DFT results

ZrTa2 (#194) by DFT-PBEsol => cell volume V (12 atoms) 234.6 Å³, volume per atom 19.55 Å³
CsTlSn2Se6 (#1) by HSEsol => unit cell volume (10 atoms) 322.9 Å³
BiInO3 (#33) by DFT (r2SCAN) => unit cell volume (Z = 4) 283.0 Å³
CdAlI4 (P-1) by r2SCAN+rVV10 => unit cell volume 466.0 Å³, number of formula units Z 2
TaRh7 (#225) by DFT (r2SCAN) => cell volume (32 atoms) 450.9 Å³
WMo3S8 (Pmm2) by PET-OMAD-S+D3(BJ) (machine-learned potential) => cell volume V 196.1 Å³, number of formula units Z 1
TiMo5CuAg (#25) by PET-MAD-S 1.6 (machine-learned potential) => conventional cell volume (Z = 1) 120.8 Å³, volume per atom 15.10 Å³
Cs2KYNb2O8 (#156) by DFT (r2SCAN) => conventional cell volume (14 atoms) 274.0 Å³, volume per atom 19.57 Å³